crystal, symmetry, method, 633 nm reflectivity contrast between light polarizations [points]
PtAuAl4, P4/mmm, DFT-r2SCAN, 1